DFT results

- monoclinic Hf₄ON (space group P2₁/c, #14): r2SCAN unit cell volume 183.2 Å³, number of formula units Z 2
- rhombohedral AgIn₂F₇ (space group R-3m, #166): PBEsol unit cell volume (hexagonal axes, 30 atoms) 396.5 Å³, volume per atom 13.22 Å³
- triclinic Rb₅Fe₃Cl₁₂ (space group P1, #1): r2SCAN+U+rVV10 unit cell volume (20 atoms) 588.0 Å³, volume per atom 29.40 Å³
- C15 CaPt2 (space group Fd-3m): r2SCAN unit cell volume 448.1 Å³, number of formula units Z 8
- antifluorite Mg2Ge (space group Fm-3m): WC unit cell volume 259.2 Å³, number of formula units Z 4
- tetragonal MgAgBi (space group P4/nmm, #129): PET-MAD-S 1.6 (machine-learned potential) unit cell volume 141.6 Å³, number of formula units Z 2
- lithium niobite (LiNbO₂): vdW-DF3-opt2 unit cell volume (8 atoms) 76.00 Å³
- ScGe2 (space group Cmcm): r2SCAN unit cell volume (12 atoms) 220.7 Å³, volume per atom 18.39 Å³
- monoclinic Ta₄SeS₁₁ (space group Pm, #6): r2SCAN+D3(BJ) unit cell volume (16 atoms) 301.9 Å³
- triclinic MgHg₂STe₂ (space group P1, #1): PBEsol unit cell volume 183.4 Å³, number of formula units Z 1, volume per atom 30.56 Å³
- tetragonal AgCuBi (space group I4/mmm, #139): MS-PBEl unit cell volume 238.3 Å³, number of formula units Z 4
- rhombohedral ZrPtSi₂ (space group R-3m, #166): r2SCAN unit cell volume (hexagonal axes) 197.1 Å³, number of formula units Z 3